Compound	Space group	Theory	Result
β-potassium sulfate	-	r²SCAN0	cell volume (Z = 4) 424.8 Å³
MgIn2HfO6	R-3	TPSS	cell volume (hexagonal axes, 30 atoms) 378.6 Å³
Sc2Rh3Bi2	I4/mmm, no. 139	r2SCAN meta-GGA	cell volume 280.8 Å³; number of atoms in the cell 14; volume per atom 20.06 Å³
Cd3BeS2Te2	Pm, no. 6	r2SCAN meta-GGA	cell volume 215.5 Å³; number of atoms in the cell 8
FeSn4	I4/mmm, no. 139	optPBE-vdW	cell volume (Z = 2) 240.2 Å³; volume per atom 24.02 Å³
PbSi3C3Sn	Cm, no. 8	DFT (PBEsol)	cell volume 244.5 Å³; number of atoms in the cell 16
BeZn2SeTe2	P6_3mc, no. 186	DFT (PBEsol)	cell volume 288.8 Å³; number of atoms in the cell 12
Co4Pt5Zn	P4/mmm, no. 123	r2SCAN meta-GGA	cell volume (Z = 1) 135.4 Å³; volume per atom 13.54 Å³